Simulation summary

r²SCAN gives monoclinic La₆C₂NS₃ (C2/m, #12) a unscreened plasma energy of free electrons of 2.88 eV, a lowest plasmon of 0.89 eV, a width of clear window above plasmon of 0.04 eV, a sunlight absorbed by an opaque piece of 72 %, a daylight through a 10 nm film of 66 % and a width of hyperbolic range of 0.00 eV.

r²SCAN gives Cr5B3 (I4/mcm) a unscreened plasma energy of free electrons of 4.58 eV, a sunlight absorbed by an opaque piece of 37 %, a daylight through a 10 nm film of 22 % and a mean interband ε2 from 800 to 2500 nm of 47.